First-principles data

Q: What does PW91 give for LaCo2Si [R-3m]?
A: The cell volume V (hexagonal axes, Z = 3) is 209.1 Å³ and the volume per atom is 17.43 Å³.

Task: estimate the r2SCAN result for β-LiGaO2.
Answer: unit cell volume 172.3 Å³, number of atoms in the cell 16 and volume per atom 10.77 Å³

Task: estimate the MACE-MPA-0 (machine-learned potential) result for GeSiO4 [R-3m, #166].
Answer: unit cell volume (hexagonal axes) 691.8 Å³ and number of formula units Z 6

Q: What does r2SCAN give for Ba2HfTiO6 [Amm2, #38]?
A: The unit-cell volume is 278.2 Å³ and the number of formula units Z is 2.